monoclinic TaNb<sub>3</sub>PN<sub>3</sub> (space group Pm) was studied in PBEsol, where its volume of the unit cell (Z = 1) equals 94.95 Å³ and its volume per atom equals 11.87 Å³.

Within PBE, hexagonal Zr<sub>3</sub>Ti<sub>2</sub>Ga<sub>3</sub> (space group P6<sub>3</sub>/mcm) is found to have a volume of the unit cell (Z = 2) of 300.6 Å³.

Within SCAN, B2 RuTi (space group Pm-3m) is found to have a volume of the unit cell (Z = 1) of 28.67 Å³.

Within PBE, PbF2 (space group Fm-3m) is found to have a volume of the unit cell of 215.2 Å³ and a number of formula units Z of 4.

Within HSE06, orthorhombic AgInSnSe<sub>4</sub> (space group Imma) is found to have a volume of the unit cell of 730.8 Å³ and a number of atoms in the cell of 28.

Within r2SCAN+rVV10, tetragonal Eu<sub>2</sub>IBrF<sub>2</sub> (space group P4mm) is found to have a volume of the unit cell (Z = 1) of 139.3 Å³.

TlAcTe2 (space group R-3m) was studied in optB88-vdW, where its volume of the unit cell (hexagonal axes) equals 483.5 Å³, its number of atoms in the cell equals 12 and its volume per atom equals 40.29 Å³.

Within r2SCAN, MgAgAs-type ScAuSn is found to have a volume of the unit cell of 270.1 Å³ and a number of atoms in the cell of 12.

tetragonal TaRu<sub>2</sub>In (space group P4/mmm) was studied in HSE12, where its volume of the unit cell equals 63.59 Å³, its number of atoms in the cell equals 4 and its volume per atom equals 15.90 Å³.

Y4Si5Ge (space group C2/m) was studied in MACE-MPA-0 (machine-learned potential), where its volume of the unit cell equals 407.9 Å³ and its number of atoms in the cell equals 20.

Ba2AuO4 (space group I4/mmm) was studied in r2SCAN, where its volume of the unit cell (14 atoms) equals 229.2 Å³.

Within PET-MAD-S 1.6+D3(BJ) (machine-learned potential), orthorhombic InGaAlSb<sub>3</sub> (space group Imm2) is found to have a volume of the unit cell (12 atoms) of 366.8 Å³ and a volume per atom of 30.56 Å³.

Within MACE-MPA-0 (machine-learned potential), orthorhombic Li<sub>2</sub>TaO<sub>3</sub> (space group Immm) is found to have a volume of the unit cell (12 atoms) of 113.2 Å³ and a volume per atom of 9.434 Å³.

Ag2MoI4O14 (space group C2/c) was studied in r2SCAN+D3, where its volume of the unit cell (84 atoms) equals 1210 Å³ and its volume per atom equals 14.40 Å³.

Within r2SCAN, NbN (space group Fm-3m) is found to have a volume of the unit cell of 85.83 Å³ and a number of atoms in the cell of 8.

ZrRhAu (space group I4mm) was studied in MACE-MPA-0 (machine-learned potential), where its volume of the unit cell equals 109.1 Å³ and its number of formula units Z equals 2.

Within PBE, monoclinic ordered Ta<sub>0.25</sub>Nb<sub>0.75</sub>As<sub>0.5</sub>Sb<sub>0.5</sub> (space group Cm) is found to have a volume of the unit cell of 314.4 Å³ and a number of atoms in the cell of 16.

Within MACE-MPA-0 (machine-learned potential), BaSrHfSnO6 (space group P42/mmc) is found to have a volume of the unit cell of 287.5 Å³, a number of atoms in the cell of 20 and a volume per atom of 14.38 Å³.

Sn5C (space group P-3m1) was studied in r2SCAN, where its volume of the unit cell equals 1561 Å³, its number of atoms in the cell equals 48 and its volume per atom equals 32.52 Å³.

B1 zirconium monocarbide was studied in r2SCAN, where its volume of the unit cell (8 atoms) equals 104.6 Å³ and its volume per atom equals 13.07 Å³.

Within LDA, ScGaN2 (space group P4/nmm) is found to have a volume of the unit cell of 80.96 Å³, a number of atoms in the cell of 8 and a volume per atom of 10.12 Å³.

Within PET-OMat-S (machine-learned potential), anti-rutile dititanium nitride is found to have a volume of the unit cell of 74.70 Å³ and a number of atoms in the cell of 6.

Within TM, L12 Pd<sub>3</sub>Sn is found to have a volume of the unit cell of 63.19 Å³ and a number of formula units Z of 1.

orthorhombic TiTaSi<sub>2</sub> (space group Pmm2) was studied in PBEsol, where its volume of the unit cell (4 atoms) equals 59.43 Å³ and its volume per atom equals 14.86 Å³.

Within MS2, ScGa2Al2N5 (space group R3m) is found to have a volume of the unit cell (hexagonal axes) of 345.2 Å³ and a number of atoms in the cell of 30.

Within PET-MAD-S 1.6 (machine-learned potential), tetragonal PtGe<sub>4</sub> (space group P4/nbm) is found to have a volume of the unit cell of 178.9 Å³ and a number of atoms in the cell of 10.

monoclinic YBiO<sub>3</sub> (space group Cc) was studied in r2SCAN, where its volume of the unit cell (20 atoms) equals 328.8 Å³ and its volume per atom equals 16.44 Å³.

cubic TaCu<sub>3</sub> (space group Pm-3m) was studied in LAK, where its volume of the unit cell (4 atoms) equals 56.75 Å³.

Within r2SCAN, monoclinic Nb<sub>7</sub>P<sub>4</sub> (space group C2/m) is found to have a volume of the unit cell of 694.3 Å³ and a number of formula units Z of 4.

orthorhombic Sr<sub>2</sub>NiPdB<sub>2</sub>N<sub>2</sub> (space group Pccm) was studied in r2SCAN, where its volume of the unit cell (16 atoms) equals 223.4 Å³.

Within r2SCAN, monoclinic Mg<sub>3</sub>Hf<sub>2</sub>TaN<sub>6</sub> (space group C2/m) is found to have a volume of the unit cell of 261.6 Å³, a number of atoms in the cell of 24 and a volume per atom of 10.90 Å³.

Within r2SCAN, monoclinic Ti<sub>3</sub>N<sub>4</sub> (trititanium tetranitride) (space group C2/m) is found to have a volume of the unit cell of 149.3 Å³ and a number of formula units Z of 2.